Computed values

compound & symmetry & functional & λ at the reflectance dip [nm] & reflectivity at the dip [%] \\
\hline
Ba2ScMg3Sn4 & P-4m2 & DFT-r2SCAN & 430 & 43 \\
BiC$_{2}$Zr$_{4}$ & R$\bar{3}$m, #166 & DFT-r2SCAN & 480 & 36 \\
CaScPd2Ga2 & P-3m1 & DFT-r2SCAN & 510 & 44 \\
Mg3TiRh4 & R-3m & DFT-r2SCAN & 410 & 52 \\
MgCu4Si2 & R-3m & DFT-r2SCAN & 740 & 42 \\
Ba2PdAl4Si3 & P-4m2 & DFT-r2SCAN & 570 & 48 \\
MnNbO$_{4}$ & I$\bar{4}$m2, #119 & r²SCAN+U & 600 & 14 \\
RuY$_{2}$Zn$_{2}$ & Immm, #71 & DFT-r2SCAN & 500 & 46 \\
Mg5Ga4 & C2/m & DFT-r2SCAN & 720 & 61 \\
La3IrPt2Ga3 & P-62m & DFT-r2SCAN & 400 & 41 \\
La$_{3}$Rh$_{2}$ & P$\bar{3}$m1, #164 & DFT-r2SCAN & 460 & 48 \\
In$_{2}$Mg$_{3}$Zn & P4/mmm, #123 & DFT-r2SCAN & 740 & 71 \\